We ran DFT-r2SCAN on La2YAg2 (space group P21/m) and found that its maximum ρλ over the transport axes is 26.1 ×10⁻¹⁶ Ω m².
When Sc₄GeTe₂Se (space group No. 10) is calculated with DFT-r2SCAN, the maximum ρλ over the transport axes is 37.0 ×10⁻¹⁶ Ω m².